1. Y2Ni2Au (space group Cmmm), (001) surface, ending in half a plane of Y over Ni2Au: DFT (r2SCAN) surface formation energy 1.5 J/m^2